Y$_{0.9}$Mg$_{0.1}$O$_{1.45}$/4H-SiC insulator-semiconductor interface by r²SCAN with hybrid band edges (remark: a learned potential made the glass) -> hole barrier 2.506 eV
SrZn2MoN4 [P212121] by r²SCAN -> density 5.51 g/cm³, energy above competing phases 125 meV/atom, cohesive energy 4.18 eV/atom